Simulation summary

According to r²SCAN, ordered Mg0.5Zn0.5Se (No. 156) has a unit-cell volume (4 atoms) of 97.88 Å³ and a volume per atom of 24.47 Å³.
According to optPBE-vdW, bismuth antimonate (No. 65) has a unit cell volume of 177.9 Å³ and a number of formula units Z of 2.